{"compound": "LuOs3B2", "space_group": "P6/mmm", "method": "r2SCAN", "net magnetic moment [μB/formula unit]": 0.00}
{"compound": "Mn4ScB4", "space_group": "P4_2/n, No. 86", "method": "r2SCAN", "magnetic moment [μB/formula unit]": 5.00}
{"compound": "GaThSi", "space_group": "P6/mmm, No. 191", "method": "r2SCAN", "net magnetic moment [μB/formula unit]": 0.00}
{"compound": "PuNa2Br2Cl4", "space_group": "C2/m, No. 12", "method": "r²SCAN+rVV10", "total magnetic moment per formula unit [μB]": 4.00}
{"compound": "Na4U3TiN8", "space_group": "C2", "method": "r2SCAN", "total moment μ_tot [μB per formula unit]": 0.00}
{"compound": "RuCuO2", "space_group": "P2_1/m, No. 11", "method": "r2SCAN", "magnetic moment per formula unit [μB]": 0.00}
{"compound": "Sb2Te3", "space_group": "P-3m1, No. 164", "method": "r²SCAN+rVV10", "net magnetic moment [μB per formula unit]": 0.00}
{"compound": "Cu5Pd3", "space_group": "Cmmm, No. 65", "method": "r2SCAN", "total magnetic moment per formula unit [μB]": 0.00}
{"compound": "Al2CoFe", "space_group": "P4/mmm, No. 123", "method": "r2SCAN", "net magnetic moment per f.u. [Bohr magnetons]": 0.00}
{"compound": "InRbSe2", "space_group": "P4_12_12, No. 92", "method": "r²SCAN+rVV10", "net magnetic moment [μB per formula unit]": 0.00}
{"compound": "AlRe2EuC", "space_group": "Cmcm, No. 63", "method": "PBE+U", "remark": "another spin order may be lower", "net moment [μB/formula unit]": 6.94}
{"compound": "Fe3BeSi2", "space_group": "P-3m1", "method": "r2SCAN", "total spin moment [μB/formula unit]": 0.97}